Simulation summary

| Compound | Symmetry | System | Functional | Remark | Defect formation energy with E$_F$ halfway between the VBM and CBM [eV] |
|---|---|---|---|---|---|
| AgCuZnSnTe$_4$ | I$\bar{4}$ | Cu$_{Zn}$, under the most favorable growth conditions for the defect | r²SCAN+rVV10 with HSE06 band edges | - | 0.07 |
| MgGa2SiN4 | I-42m | O on N's site, in the growth that favours it most | r²SCAN with HSE06 band edges | further charges may be stable | 0.44 |
| TeSe5 | C2 | Te vacancy, in the growth that favours it most | r²SCAN+rVV10 with HSE06 band edges | further charges may be stable; From another starting structure this defect rearranged the whole cell, so a lower form exists, its energies are upper limits, and its levels may be wrong | 0.95 |